Computed values

Compound; Symmetry; Theory; Volume [Å³ per atom]
Zn₂₀Ge₂Si₁₈AsN₃₉; #1; DFT (r2SCAN); 10.6
Pt₅Al; #123; EAM (force field); 15.1
CaAgRhH₆; #216; MS2; 9.5
Mo₃Ir; #223; BEEF-vdW; 15.6